* P4/nmm ZrSiS (001)/Pmc2₁ InGaN₂ (100) [wurtzite (11-20)] junction: r2SCAN+rVV10 shortest distance across 2.77 Å, interface dipole -0.114 eV
* P4̄3m Cu₃NbSe₄ (100)/Pm3̄m SrTiO₃ (100) junction: r2SCAN+rVV10 shortest distance across 1.85 Å
* Cmcm Fe3Al2Si4(001) on R-3m Tl2O(0001): r2SCAN+rVV10 shortest distance across 2.55 Å, interface dipole 0.05 eV
* I4₁/amd Zr₉S₂ (110)/Fm3̄m CaF₂ (110) junction: r2SCAN+rVV10 shortest distance across 2.21 Å, interface dipole 2.07 eV
* Imm2 Cu₂GeTe₃ (121)/P6₃/mmc Na₃Sb (101̄0) junction: r2SCAN+rVV10 shortest distance across 2.82 Å, interface dipole 2.20 eV
* Im3̄m K (110)/P4₂/mnm SnO₂ (100) junction: r2SCAN+rVV10 shortest distance across 2.53 Å, interface dipole -3.48 eV
* P6₃/mmc Co (0001)/C222₁ BaNb₂O₆ (001) junction: r2SCAN+rVV10 shortest distance across 1.93 Å, interface dipole 0.401 eV
* Fm3̄m TiN (100)/Immm CsO (013) junction, fit 2: r2SCAN+rVV10 shortest distance across 3.26 Å, interface dipole 1.86 eV
* Fm3̄m Ag (110)/I4̄2d MgGeAs₂ (110) junction: r2SCAN+rVV10 shortest distance across 2.56 Å, interface dipole -0.52 eV
* Fm3̄m Au (100)/Pnma SrSnO₃ (010) junction: r2SCAN+rVV10 shortest distance across 2.33 Å, interface dipole 0.307 eV
* Pm3̄n W (110)/P3₁21 Te (101̄0) junction: r2SCAN+rVV10 shortest distance across 2.66 Å, interface dipole 0.19 eV
* P6₃/mmc Mg (0001)/R3̄m KYS₂ (0001) junction: r2SCAN+rVV10 shortest distance across 3.81 Å, interface dipole 1.74 eV
* P6₃/mmc Nb₄AlC₃ (0001)/F4̄3m ZnS (110) junction: r2SCAN+rVV10 shortest distance across 2.49 Å, interface dipole 0.356 eV
* P4/mmm PdHg(101) on R-3 CaPdF6(01-12): r2SCAN+rVV10 shortest distance across 2.19 Å, interface dipole -1.75 eV
* Pm-3m NiAl(110) on I41/a CaMoO4(112): r2SCAN+rVV10 shortest distance across 1.86 Å, interface dipole 0.83 eV